DFT results

orthorhombic VCrRu (space group Amm2) / r2SCAN / K0 188 GPa
hexagonal SrMg6Ag4 (space group P-6m2) / r2SCAN / K0 50 GPa